MACE-MPA-0 (machine-learned potential) predicts that IrNiSi4 in R-3m has a unit-cell volume (hexagonal axes, 18 atoms) of 262.0 Å³ and a volume per atom of 14.55 Å³.